When Ti on Sr's site in SrTiN2 (P4/nmm) (in the growth that favours it most) is calculated with r2SCAN with HSE06 band edges (remark: further charges may be stable), the charge-state +1 formation energy (E<sub>F</sub> at the VB maximum) is 1.18 eV.
We ran r2SCAN on Y6BiP3Se2 (C2/m) and found that its second-order elastic constant C<sub>44</sub> is 79.3 GPa, its second-order elastic constant C<sub>55</sub> is 46.9 GPa, its second-order elastic constant C<sub>66</sub> is 41.8 GPa, its second-order elastic constant C<sub>15</sub> is 18.3 GPa, its second-order elastic constant C<sub>25</sub> is -9.6 GPa and its second-order elastic constant C<sub>35</sub> is -6.9 GPa.
When AgMnFeO<sub>4</sub> (P2/c) is calculated with r2SCAN+U, the E(lowest non-FM order) − E(FM) is -24 meV per magnetic atom.
When Ni<sub>2</sub>Pd<sub>3</sub>Au (P4/mmm) is calculated with r2SCAN with spin–orbit coupling, the μ₀M_spin is 0.36 T.
We ran r2SCAN+rVV10 on C<sub>12</sub>H<sub>9</sub>ClN<sub>4</sub>Pt (C2/c) and found that its ΔE(VB1–VB2) is 0.00 eV.
When CdZnInOF5 (Pc) is calculated with HSE06, the calculated band gap is 3.79 eV.
When Ba2RuAu (R3m) is calculated with r2SCAN, the DOS within ~0.2 eV of E<sub>F</sub> is 0.691 states/eV per atom.
We ran r2SCAN on Ti<sub>4</sub>MoFe<sub>3</sub> (P4/mmm) and found that its net spin moment is 0.00 μB per atom.
When Pt2CuIn (P4/mmm) is calculated with HSE06, the lowest zone-center optical phonon frequency (negative if imaginary) is 102.5 cm-1.
We ran PBEsol on Ba4N2HCl (R-3m) (remark: doubtful) and found that its orientationally averaged electronic relative permittivity ε<sub>r</sub>,∞ is 6.066 and its long-wavelength index of refraction (isotropic average) is 2.463.
When KCuZrSe<sub>3</sub> (Cmcm) is calculated with r2SCAN with spin–orbit coupling (remark: The undoped crystal's own electrons and holes change the coefficient by 10 μV/K or more up to 10¹⁹ per cm³ at 600 K and up to 10¹⁹ at 900 K, and the second set's often at heavier doping and lower temperature too. Those values hang on the gap, and on giving electrons and holes the same relaxation time. r2SCAN usually makes a gap too narrow. HSE06 gives these bands a gap of 0.96 eV), the relaxation-time-normalized electrical conductivity of the undoped crystal at 300 K is 0.00034 ×10¹⁸ per Ω m s, the relaxation-time-normalized electrical conductivity of the undoped crystal at 600 K is 0.10 ×10¹⁸ per Ω m s and the relaxation-time-normalized electrical conductivity of the undoped crystal at 900 K is 0.80 ×10¹⁸ per Ω m s.
When YSc3Rh2 (Pmc21) is calculated with r2SCAN, the second-order elastic constant C<sub>44</sub> is 10.9 GPa, the second-order elastic constant C<sub>55</sub> is 20.3 GPa and the second-order elastic constant C<sub>66</sub> is 10.1 GPa.
When MgC<sub>2</sub> (P4<sub>2</sub>/mnm) ((100) in-plane biaxial strain of +1.5%) is calculated with LDA, the calculated band gap is 2.54 eV.
In experiments on KF (Fm-3m), the formation enthalpy is -567.3 kJ/mol (298 K). When carobbiite (KF) is calculated with r2SCAN, the ΔE<sub>f</sub> is -2.93 eV/atom.
We ran r2SCAN+rVV10 on NaTeBr4 (Cccm) and found that its interband ε<sub>2</sub> at 0.5 eV is 13, its interband ε<sub>2</sub> at 0.75 eV is 2.7, its interband ε<sub>2</sub> at 1 eV is 0.95, its interband ε<sub>2</sub> at 1.25 eV is 0.36, its interband ε<sub>2</sub> at 1.5 eV is 0.20 and its interband ε<sub>2</sub> at 2 eV is 1.4.
We ran r2SCAN with HSE06 band edges on Lu vacancy in Lu2WO6 (P212121) (site 4a at 0.01 0.1 0.47, in the growth that favours it most) (remark: further charges may be stable) and found that its charge-state +2 formation energy (E<sub>F</sub> at the VB maximum) is 1.21 eV, its charge-state +1 formation energy (E<sub>F</sub> at the VB maximum) is 2.67 eV, its charge-state -1 formation energy (E<sub>F</sub> at the VB maximum) is 6.38 eV, its charge-state -2 formation energy (E<sub>F</sub> at the VB maximum) is 7.96 eV and its charge-state -3 formation energy (E<sub>F</sub> at the VB maximum) is 9.99 eV.
When MoGeAs (C2/m) is calculated with r2SCAN, the shear modulus is 102 GPa and the Young's modulus is 250 GPa.
We ran r2SCAN shifted to the HSE06 gap on Li<sub>2</sub>PdP<sub>4</sub>O<sub>12</sub> (P-1) and found that its refractive index at 589 nm in a direction 49° from the a axis is 1.58, its index of refraction at 589 nm for light polarized 52° from the c-axis is 1.66 and its refractive index at 589 nm in a direction 42° from the a axis is 1.73.
When Hf<sub>3</sub>ZnAl<sub>2</sub> (P4/mmm) is calculated with r2SCAN, the volume is 18.3 A^3/atom.
We ran r2SCAN+rVV10 on P63/mmc InSe(0001) on P6/mmm Li3N(10-10) and found that its work of separation W<sub>sep</sub> is 0.42 J/m2, its shortest interatomic distance across the interface is 2.54 Å and its interface dipole potential step ΔV is 1.53 eV.
We ran PBEsol+DMFT on eldfellite (NaFeS<sub>2</sub>O<sub>8</sub>) (remark: not the ground state) and found that its largest paramagnetic-state d-shell local moment at long times is 4.727 μ_B and its max. instantaneous d moment is 4.752 μ_B.
We ran r2SCAN on SrNbO3 (Cmcm) and found that its average net Bader charge per Sr atom is 1.60 e, its average net Bader charge per Nb atom is 2.44 e and its average net Bader charge per O atom is -1.35 e.
We ran r2SCAN on Pd<sub>4</sub>Pt<sub>3</sub>Ag (C2/m) and found that its Pd 4d orbital occupancy per atom is 9.3, its occupied Pd 4d band center relative to the Fermi level is -2.62 eV, its Pt 5d orbital occupancy per atom is 9.0, its occupied Pt 5d band center relative to the Fermi level is -2.97 eV, its Ag 4d orbital occupancy per atom is 9.8 and its occupied Ag 4d band center relative to the Fermi level is -4.34 eV.
We ran r2SCAN+rVV10 with HSE06 band edges on Cr replacing Al in Sr<sub>3</sub>Al<sub>2</sub>As<sub>4</sub> (C2/c) (at the chemical potential limit most favorable to the defect) (remark: further charges may be stable) and found that its defect formation energy at mid-gap is 0.46 eV.